Simulation summary

Formula & Symmetry & Case & Theory & Result \\
\hline
potassium neptunium tin oxide (K₂NpSnO₆) & Fm3̄m & - & r2SCAN+U & size of the spin moment per neptunium atom with spin-orbit interaction included 0.96 μB \\
strontium gold germanide (Sr₂Au₃Ge) & Pmm2 & - & r2SCAN & Au–Ge nearest-neighbor distance 2.55 Å; shortest Au–Au distance 2.79 Å; Sr–Au nearest-neighbor distance 3.25 Å \\
ordered LiGaSe₁.₅Te₀.₅ & C2 & - & r2SCAN & V/N 24.9 A^3/atom \\
Ge2TeSe & Pmc21 & (010) surface, ending in GeTe over GeSe, from the bulk band edges & r2SCAN+rVV10 & surface ionization energy 4.72 eV \\